{"compound": "Ag2Cs2Se4Th", "space_group": "No. 12", "method": "r²SCAN+rVV10", "vibrational entropy (50 K) [J/(mol K)]": 83.7, "vibrational entropy (100 K) [J/(mol K)]": 193.5, "vibrational entropy (200 K) [J/(mol K)]": 333.0, "vibrational entropy (298 K) [J/(mol K)]": 419.4, "vibrational entropy (600 K) [J/(mol K)]": 575.1, "vibrational entropy (1000 K) [J/(mol K)]": 689.4}
{"compound": "Pd3Zr (100) surface", "space_group": "No. 139", "system": "d_slab = 7.9 Å", "method": "PBEsol+DMFT", "electronic heat capacity coefficient γ [mJ/(mol K²)]": 2.884}